Calculated properties

Calculations on TiZrGe (P4/nmm, No. 129) with DFT (r2SCAN) yield a unit cell volume of 110.9 Å³ and a number of formula units Z of 2.
Calculations on Sr2UNiO6 (Fm-3m) with HSE12s yield a volume of the unit cell (Z = 4) of 541.3 Å³.
With r2SCAN+U, we obtain for AgFe(SeO3)2 (Pna21) a cell volume of 565.2 Å³ and a number of atoms in the cell of 40.
With DFT (r2SCAN), we obtain for Co5Al6 (P-3m1, No. 164) a unit cell volume (Z = 1) of 135.0 Å³ and a volume per atom of 12.27 Å³.
With DFT (r2SCAN), we obtain for Pb4SnS3Se2 (Cm) a unit cell volume of 551.5 Å³ and a number of formula units Z of 2.
Calculations on Mn5IrSn2 (P4/mmm, No. 123) with DFT (r2SCAN) yield a unit cell volume of 130.8 Å³, a number of formula units Z of 1 and a volume per atom of 16.35 Å³.
With DFT (r2SCAN), we obtain for CdSr4O5 (C2/m) a unit cell volume (20 atoms) of 327.4 Å³ and a volume per atom of 16.37 Å³.
Calculations on Zr2PdCu2 (P4/mbm) with DFT (r2SCAN) yield a volume of the conventional unit cell of 167.1 Å³ and a number of atoms in the cell of 10.
Calculations on SbSBr (C2/m) with HSE06+D3 yield a cell volume (12 atoms) of 305.8 Å³.
With rev-vdW-DF2, we obtain for PbSnO2 (P4mm, No. 99) a unit-cell volume of 75.90 Å³ and a number of formula units Z of 1.
With DFT (LDA), we obtain for K2SrMgBi2 (P-4m2, No. 115) a unit cell volume (Z = 1) of 218.6 Å³.
With r2SCAN+D3(BJ), we obtain for Bi3S3O2 (I4/mmm) a unit cell volume (32 atoms) of 656.3 Å³ and a volume per atom of 20.51 Å³.
With PET-OMAD-S+D3(BJ) (machine-learned potential), we obtain for InGa3Al2P6 (Pmm2, No. 25) a cell volume V of 245.8 Å³, a number of atoms in the cell of 12 and a volume per atom of 20.48 Å³.
With SevenNet-l3i5 (machine-learned potential), we obtain for Ni2AgCu2In (P-6m2, No. 187) a unit cell volume of 85.06 Å³ and a number of formula units Z of 1.
With DFT (r2SCAN), we obtain for L21 Ru2MnGa a conventional cell volume (16 atoms) of 211.5 Å³.
With PET-OMat-S (machine-learned potential), we obtain for PbSnHgTe3 (Imm2, No. 44) a unit cell volume of 389.2 Å³, a number of atoms in the cell of 12 and a volume per atom of 32.43 Å³.
With DFT-PBEsol, we obtain for Be3N2 (P63/mmc) a unit cell volume of 67.69 Å³ and a number of formula units Z of 2.
With HISS, we obtain for InB3P2Sb2 (P3m1) a unit-cell volume of 142.0 Å³ and a number of atoms in the cell of 8.
Calculations on Ho3GaO6 (Cmc21) with DFT (r2SCAN) yield a unit-cell volume (40 atoms) of 518.4 Å³.
With DFT-PBE, we obtain for Ta3Ni20B6 (Fm-3m) a unit-cell volume (Z = 4) of 1182 Å³.
Calculations on ZnAl2SnO6 (R3) with r2SCAN+rVV10 yield a unit cell volume (hexagonal axes, 30 atoms) of 294.0 Å³.
Calculations on MgRh2Sb (Fm-3m, No. 225) with DFT (r2SCAN) yield a conventional cell volume (Z = 4) of 251.2 Å³ and a volume per atom of 15.70 Å³.
With AM05, we obtain for Mg6IrCu2 (P-3m1, No. 164) a conventional cell volume (9 atoms) of 153.0 Å³.
With optB88-vdW, we obtain for spinel zinc gallate (Fd-3m, No. 227) a cell volume (Z = 8) of 597.0 Å³.